DFT results

Q: What does DFT-r2SCAN give for tetragonal Y<sub>4</sub>Pt (space group I-42d)?
A: The volume magnetization μ<sub>0M</sub> is 0.094 T and the P(E<sub>F</sub>) is 9 %.

Task: estimate the DFT-r2SCAN result for tetragonal MoPt<sub>3</sub>Cu<sub>2</sub> (space group P4/mmm) (biaxially strained by -1% in the (001) plane) (remark: doubtful).
Answer: mean density of states in a window of roughly ±0.2 eV centred on E<sub>F</sub> 0.542 states/eV per atom

Q: What does DFT-r2SCAN give for the (211) surface of Nb2C (space group Pnma)?
A: The surface energy is 2.9 J/m².

Task: estimate the DFT-PBEsol result for orthorhombic ZrNbZn<sub>6</sub> (space group Amm2).
Answer: calculated energy gap 0.0 eV

Q: What does r2SCAN+rVV10 give for the (10-11) surface of hexagonal ThZn<sub>2</sub> (space group P6/mmm)?
A: The work function Φ is 3.5 eV.

Q: What does DFT-PBEsol give for chalcopyrite CGSe (biaxially strained by +2.25% in the (110) plane)?
A: The strain energy E<sub>s</sub> is 8.631 meV per atom and the mean in-plane normal stress in the tension-positive convention is 2.804 GPa.

Q: What does SCAN give for tetragonal B<sub>3</sub>N<sub>2</sub>Sb (space group P-4m2)?
A: The calculated energy gap is 0.0 eV.

Q: What does r2SCAN shifted to the HSE06 gap give for tetragonal barium zinc fluoride (BaZnF<sub>4</sub>) (space group I4/mcm)?
A: The direct absorption onset at α = 1 μm⁻¹ is 8.19 eV, the calculated E<sub>onset</sub> − E<sub>g</sub> is 1.41 eV, the direct absorption onset at α = 10 μm⁻¹ is 8.57 eV, the direct-transition absorption coefficient α(589 nm) is 0.00 per μm and the theoretical maximum power conversion efficiency of a 0.5 μm thick solar cell from direct absorption is 0.0 %.

Q: What does DFT-r2SCAN give for the (111) surface of Cu2MoO4 (space group Fddd) (ending in half a plane of Cu over CuO3)?
A: The change in distance of the outermost Cu atoms from the slab midplane on relaxation is -1.44 Å.

Q: What does r2SCAN+rVV10 give for monoclinic BaSn<sub>2</sub>O<sub>2</sub>(OH)<sub>2</sub> (space group P2<sub>1</sub>/m)?
A: The specific isochoric heat capacity c<sub>v</sub> at T = 298 K is 0.367 J g⁻¹ K⁻¹.

Q: What does r2SCAN+rVV10 give for hexagonal ordered W<sub>0.25</sub>Mo<sub>0.75</sub>Se<sub>2</sub> (space group P-6m2)?
A: The ΔE(VB1–VB2) is 0.07 eV.

Task: estimate the r2SCAN+rVV10 result for CsPaPt2Sb2 (space group P-3m1).
Answer: density of states at the Fermi level with spin-orbit coupling 0.59 per eV per atom